FeCoB₂ in Amm2, No. 38 / r²SCAN / volume of the unit cell (8 atoms) 62.32 Å³ / volume per atom 7.790 Å³
LuScTa2O8 in C2 / MACE-MPA-0 (machine-learned potential) / volume of the unit cell 280.2 Å³ / number of formula units Z 2 / volume per atom 11.68 Å³